## vanadium titanium germanide VTiGe₄ (space group C2/m, monoclinic)
BEEF-vdW results
mean atomic volume: 16 Å^3/atom

## Nb₂CoIr₉ intermetallic (space group P4/mmm, tetragonal)
r²SCAN results
mean atomic volume: 14 Å^3/atom

## TiO(NO3)2 (space group C2)
r2SCAN+rVV10 results
mean atomic volume: 12 Å^3/atom

## Mg2CdO3 (space group P-3m1), at 4 GPa
r²SCAN results
mean atomic volume: 10 Å^3/atom

## LaIrAl₄ intermetallic (space group Cmcm, orthorhombic)
r²SCAN results
mean atomic volume: 20 Å^3/atom

## Ge1 N3 P1 Sr1 (space group P2₁2₁2₁, orthorhombic)
r²SCAN results
mean atomic volume: 14 Å^3/atom

## Sc₄AgGa₂Al intermetallic (space group R3̄m, rhombohedral)
r²SCAN results
mean atomic volume: 19 Å^3/atom

## RbIBr2 (space group P63/mmc)
WC results
mean atomic volume: 54 Å^3/atom